formula & symmetry & case & method & result \\
\hline
TiPdAu & Cmmm, #65 & (1+1) SL & GGA-PBEsol & density of states within about 0.4 eV of the Fermi energy 0.539 states/eV per atom \\
AgNi8CuSn2 & P3m1 & - & HSE & density of states within about 0.4 eV of the Fermi energy 0.530 states/eV per atom \\
La2Fe2GeSi & P4mm, #99 & neutral antisite Ge on the Si sublattice, 24-atom host supercell & r2SCAN+rVV10 & density of states within about 0.4 eV of the Fermi energy 0.821 states/eV per atom \\
TiHf2NbO8 & Pmm2 & Zr substituting for Hf (site 2 of 2), 1 in 4 & HSE & density of states within about 0.4 eV of the Fermi energy 0.091 states/eV per atom \\
La4PdAg3 & Pmm2, #25 & neutral Ag vacancy (site 3 of 3), 32-atom host supercell & HSE & density of states within about 0.4 eV of the Fermi energy 0.823 states/eV per atom \\
TaMoSi & Pnma, #62 & - & r²SCAN & density of states within about 0.4 eV of the Fermi energy 0.624 states/eV per atom \\
CaLaIr2Sn2 & P4mm, #99 & - & r²SCAN & density of states within about 0.4 eV of the Fermi energy 0.500 states/eV per atom; highest Γ-point phonon frequency of the simulation cell 204.3 cm^-1 \\
CaRu6P4 & P-6m2, #187 & neutral Ru vacancy (4-fold site), 33-atom host supercell & HSE & density of states within about 0.4 eV of the Fermi energy 0.348 states/eV per atom \\